| Formula | Space group | Case | Theory | r2SCAN BTE lattice thermal conductivity along c at room temperature [W/(m·K)] | Phonon thermal conductivity divided by linear expansion coefficient at room temperature from r2SCAN [MW/m] |
|---|---|---|---|---|---|
| TiBe6Ge2O12 | P-1, no. 2 | temperature: 300 | r²SCAN | 19.99 | 7.54 |